Calculated properties

| Formula | Space group | System | Theory | Result | experiment |
|---|---|---|---|---|---|
| PbCr2S4 | P2/m | - | r²SCAN+rVV10 | D_calc 5.00 g/cm3; atomisation energy per atom 4.17 eV/atom | PbCr2S4 (hexagonal): density 4.756 g/cm³ (calculated from measured lattice parameters, X-ray density) |
| Hg2WO4 | I222 | - | r²SCAN+D4 | D_calc 8.43 g/cm3; E_compound − E_competing phases 99 meV/atom | - |
| Ir5Zn6 | R-3m | - | r²SCAN | D_calc 14.71 g/cm3; atomisation energy per atom 4.24 eV/atom; density of states at the Fermi energy 0.41 per eV per atom | - |
| SrNF | C2/m | - | rev-vdW-DF2 | D_calc 4.25 g/cm3; density of states at the Fermi energy 0.26 per eV per atom | - |
| YbCuGe | P63/mmc | - | r²SCAN | D_calc 8.95 g/cm3; atomisation energy per atom 3.88 eV/atom; density of states at the Fermi energy 1.58 per eV per atom | YbCuGe (hexagonal): density 9.49 g/cm³ (298 K) |
| Ca2Ir2Be | C2/c | - | r²SCAN | D_calc 8.22 g/cm3; atomisation energy per atom 4.88 eV/atom; density of states at the Fermi energy 0.43 per eV per atom | - |
| Lu3TaNb2O12 | P1 | no spin | r²SCAN+rVV10 | D_calc 8.59 g/cm3; atomisation energy per atom 7.32 eV/atom | - |
| LaRh2Ga2 | P4/nmm | - | r²SCAN | D_calc 8.54 g/cm3; E_compound − E_competing phases 12 meV/atom; atomisation energy per atom 4.99 eV/atom; density of states at the Fermi energy 0.46 per eV per atom | - |